Calculated properties

formula & symmetry & functional & result \\
\hline
hexagonal UPdSn & P6$_{3}$/mmc & PBEsol & unit cell volume 118.6 Å³; number of atoms in the cell 6 \\
monoclinic Hg$_{2}$PoTe & P2/m & r²SCAN+rVV10 & unit cell volume 274.7 Å³; number of atoms in the cell 8 \\
cubic antiperovskite Mg$_{3}$NSb & - & r²SCAN+SOC & unit-cell volume 81.95 Å³; number of atoms in the cell 5 \\
orthorhombic CaAu$_{5}$GaGe & Imm2 & PBEsol & conventional cell volume (16 atoms) 307.2 Å³ \\